Simulation summary

We ran DFT-r2SCAN on PrCrB₄ (Pbam) and found that its volume of the unit cell (24 atoms) is 257.5 Å³.